DFT-r2SCAN run on ZrCoRu2C [P4/mmm] finished: unit cell volume = 64.20 Å³, number of formula units Z = 1